Within DFT-PBEsol, Sr₂ZrPbO₆ (strontium zirconium lead oxide) [P2₁/c, #14] is found to have an electron effective mass of 0.48 electron masses.